First-principles data

According to DFT-r2SCAN, PdZn7Hg24Se32 (C2, #5) has a unit cell volume (128 atoms) of 3542 Å³.
According to DFT-HSE06, WScMg2S3O3 (P1, #1) has a unit cell volume (10 atoms) of 157.3 Å³ and a volume per atom of 15.73 Å³.